K3IO5 (P4/nmm) by DFT-r2SCAN -> iodine electric field gradient (Vzz) 0.97 ×10²¹ V/m², asymmetry parameter η of the I EFG tensor 0.00, absolute value of the nuclear quadrupole coupling constant of iodine 16.1 MHz, I NQR frequency ν_NQR (highest line) 4.84 MHz
cubic Ba2LiO6Pt (Fm-3m), Pd incorporated on the Pt sublattice, 1 in 4 by PBEsol+DMFT -> long-time d-shell moment in the paramagnet (maximum over sites) 0.066 μ_B, largest unscreened (instantaneous) d-shell local moment 1.122 μ_B
YbAg2 (Imma) by DFT-r2SCAN -> bulk modulus 64 GPa
orthorhombic F3InZn(041) (Cmcm), F termination above In, Zn, F and F, from the bulk band edges by DFT-HSE06 -> E_vac − E_CBM 4.65 eV
CaAu2Si2 (I4/mmm), neutral Au vacancy, 25-atom cell by SOGGA -> electronic DOS in a window of about ±0.4 eV centered on the Fermi energy 0.321 states/eV per atom
LiScTiO4 (P4122) by DFT-r2SCAN -> shear elastic modulus 65 GPa, E 166 GPa
rhombohedral InTe8Ti4 (R-3m) by DFT-HSE06 -> maximum absolute local magnetic moment on Ti (atomic-sphere integration) 0.49 μ_B
tetragonal Al2GaNi5 (I4/mmm) by DFT-r2SCAN -> imaginary dielectric function ε2 (interband only) at 3 eV 6.9, imaginary dielectric function ε2 (interband only) at 5 eV 12
tetragonal Fe4Ti3Zn (P4/mmm) by DFT-r2SCAN -> Zn local moment -0.08 μ_B
Hf4Ru5In (P4/mmm) by DFT-r2SCAN -> average net Bader charge per Hf atom 1.59 e, average net Bader charge per Ru atom -1.37 e, average net Bader charge per In atom 0.46 e
orthorhombic AlAu5Cu2(031) (Pbam) by DFT-r2SCAN -> surface energy 1.08 J m⁻²
Nb3Mn (Fm-3m) by DFT-r2SCAN -> Fermi-level DOS projected onto Nb 4d orbitals (per eV per Nb atom) 0.77, Fermi-level DOS projected onto Mn 3d orbitals (per eV per Mn atom) 1.01
monoclinic Cu2Te3Y (C2/m) by r2SCAN+rVV10 -> bulk/shear modulus ratio 2.81, longitudinal speed of sound 3.03 km/s, shear sound velocity 1.49 km/s, average elastic wave velocity vm 1.67 km/s, Debye characteristic temperature 166 K, lower limit of lattice thermal conductivity 0.37 W m-1 K-1
monoclinic Cr2KO8Ti (C2/m) by r2SCAN+U -> Cr local moment 0.40 μ_B, Ti local moment 0.19 μ_B
monoclinic Bi4Se3Te3 (Cm), n-type carriers by r2SCAN + SOC (remark: The undoped crystal's own electrons and holes change the coefficient by 10 μV/K or more up to 10¹⁸ per cm³ at 300 K, up to 10¹⁹ at 600 K and up to 10²⁰ at 900 K, and the second set's often at heavier doping and lower temperature too. Those values hang on the gap, and on giving electrons and holes the same relaxation time. r2SCAN usually makes a gap too narrow. HSE06 gives these bands a gap of 0.21 eV) -> largest ratio of power factor to scattering time at 300 K 3.8 ×10¹⁰ W/(m K² s), largest ratio of power factor to scattering time at 600 K 9.6 ×10¹⁰ W/(m K² s), largest ratio of power factor to scattering time at 900 K 17 ×10¹⁰ W/(m K² s)
monoclinic ScAl3N4(010) grown on α-Al(111) by r2SCAN+rVV10 (remark: an idealized interface; this method failed its lab check) -> relaxed-ion inverse interface capacitance -0.2 m²/F, additional equivalent oxide thickness (EOT) including ionic relaxation -0.1 Å